Simulation summary

Crystal; Space group; Case; Method; Remark; Result
dicobalt nitride; Pnnm; +1.8% shear strain between [001] and [100]; r²SCAN; -; lowest Γ-point phonon frequency excluding acoustic modes (imaginary reported as negative) 119.5 1/cm
Y4COS2; P2/m; -; r²SCAN; -; "yttrium 4d density of states at the Fermi energy per eV per yttrium atom 0.53; carbon 2p density of states at the Fermi energy per eV per carbon atom 0.090; oxygen 2p density of states at the Fermi energy per eV per oxygen atom 0.058; sulfur 3p density of states at the Fermi energy per eV per sulfur atom 0.067"
CsYP2O7; P21/c; (110) surface, ending in O over CsO and Cs, from the bulk band edges; HSE06; -; surface ionization potential (IP) 7.47 eV
SmPd2Si; Pnma; -; r²SCAN; -; "unscreened Drude plasma energy 2.35 eV; smallest principal Drude plasma energy ħω_p 1.73 eV; lowest plasmon energy 14.58 eV; negative of the ratio of the real to the imaginary part of the permittivity at 633 nm 0.01; solar absorptivity of the opaque material 46 %; visible transmittance T_vis at a film thickness of 10 nm 25 %"
BiHfNbO6; P42nm; -; r²SCAN; -; "principal component of the electric field gradient at the bismuth site -12.8 ×10²¹ V/m²; η of the EFG at Bi 0.73; unsigned quadrupole coupling constant (QCC) of Bi 130 MHz; highest Bi NQR frequency 20.8 MHz; principal component of the electric field gradient at the hafnium site -9.22 ×10²¹ V/m²; η of the EFG at Hf 0.73"
Ba1 F4 O1 Ti1; Pbcm; at 300 K; r²SCAN; -; "lattice thermal conductivity κ_L of an individual 100 nm crystallite along the a axis 0.84 W/mK; b-axis lattice thermal conductivity of a single 100 nm grain 1.4 W/mK; lattice thermal conductivity along the c axis within a single 100 nm grain 2.4 W/mK"
AgInAl4Te8; C2; -; r²SCAN+rVV10 and r²SCAN; -; "hole Fröhlich parameter α_h 0.560; stabilisation energy of the hole polaron 15 meV; ⟨ħω_LO⟩ 26 meV"
F-43m ZnSe(110) contacted by Fm-3m LaS(100); -; -; r²SCAN+rVV10 with HSE06 band edges; this method failed a lab check: a barrier's change between two metals on one substrate; "n-SBH 0.695 eV; p-SBH 1.65 eV"
Sb4 Te3; R-3m; Ir dopant on a Sb site (3-fold site), 1 in 16; OFR2; -; calculated electronic gap between occupied and empty levels 0.000 eV
O12 S3 Ti1 Zn1; R3c; p-type transport; r²SCAN+SOC; The holes are so heavy that they may hop rather than move in bands, which the calculation assumes; "900 K Seebeck coefficient when doped to 1e+18 carriers per cubic centimeter 874 uV/K; 900 K Seebeck coefficient when doped to 1e+19 carriers per cubic centimeter 676 uV/K; 900 K Seebeck coefficient when doped to 1e+20 carriers per cubic centimeter 478 uV/K; 900 K Seebeck coefficient when doped to 1e+21 carriers per cubic centimeter 277 uV/K"
Ti3Mn2Ni5Sb5; Imm2; -; r²SCAN; -; enthalpy of formation -0.54 eV per atom
Ba3 Pt1 Se2; Immm; at 600 K; r²SCAN+rVV10; -; "lattice thermal conductivity κ_L of an individual 100 nm crystallite along the a axis 1.3 W/mK; b-axis lattice thermal conductivity of a single 100 nm grain 1.6 W/mK; lattice thermal conductivity along the c axis within a single 100 nm grain 1.2 W/mK"
ZrNb5C5; C2/m; dilute As solute; r²SCAN; -; "enthalpy of solution of As substituting for C 1.49 eV; C-site substitutional solution enthalpy of As at solute saturation 3.26 eV; change in supercell volume on replacing one carbon atom with arsenic 11.6 Å^3"
ordered In0.875Al0.125As; F-43m; H interstitial, in the growth that favours it most; r²SCAN+rVV10 with HSE06 band edges; further charges may be stable; "defect formation energy of the +1 charge state for E_F at the valence band edge 1.24 eV; defect formation energy of the -1 charge state for E_F at the valence band edge 2.62 eV"
Co1 Mo1 Se4; P2/c; -; PBEsol; -; volume per atom 17.9 Å³/atom
S1 Se1 Si1; Cc; -; r²SCAN; -; "lowest Γ-point phonon frequency excluding acoustic modes (imaginary reported as negative) 85.79 1/cm; mean phonon thermal conductivity κ_ph at a temperature of 300 K 9.175 W/mK; mean phonon thermal conductivity κ_ph at 300 K, excluding phonon-isotope scattering 9.574 W/mK"
Sc2IrPtGa4; Amm2; -; r²SCAN; -; "unscreened Drude plasma energy 4.45 eV; smallest principal Drude plasma energy ħω_p 3.88 eV; lowest plasmon energy 16.03 eV; negative of the ratio of the real to the imaginary part of the permittivity at 633 nm 0.17; solar absorptivity of the opaque material 43 %; visible transmittance T_vis at a film thickness of 10 nm 28 %"
Fm-3m SrTe(100) on top of F-43m AlAs(110); -; -; r²SCAN+rVV10; -; "separation work 0.338 J m-2; minimum atom–atom distance between film and substrate 2.80 Å; interface dipole potential step ΔV -1.02 eV"
Ca1 O11 Ta4; P6_322; neutral O-site vacancy, site 4f at 1/3 2/3 0.03, O-rich; r²SCAN; -; "energy of formation with atoms fixed at their unrelaxed positions 5.80 eV; change in total magnetic moment 0.0 μB"
Co1 Fe2 Pt1; P4/mmm; -; r²SCAN; -; "Fe 3d electron count per atom (filled states) 6.6; centre of gravity of the occupied Fe 3d states with respect to the Fermi energy -3.51 eV; Co 3d electron count per atom (filled states) 7.8; centre of gravity of the occupied Co 3d states with respect to the Fermi energy -2.91 eV; Pt 5d electron count per atom (filled states) 9.1; centre of gravity of the occupied Pt 5d states with respect to the Fermi energy -3.95 eV"
Ga2 In1 N3; Cmc2_1; H interstitial, in the growth that favours it most; r²SCAN with HSE06 band edges; -; energy of defect formation with the Fermi level at the gap centre 1.05 eV
PdSe2 on PtSSe; -; -; r²SCAN+rVV10; -; "interfacial binding energy (E_b) 15.46 meV/Å^2; van der Waals gap 3.276 Å; potential step due to the interface dipole -0.007 eV"
Fe4CoAl; P4/mmm; -; r²SCAN; -; "real part of the dielectric constant at a wavelength of 633 nm -2.7; optical dielectric constant (imaginary part, 633 nm) 18"
Fe1 Sn1 W2; I4/mmm; -; r²SCAN; the magnetic order is undecided; net magnetic moment μ 0.57 μB/atom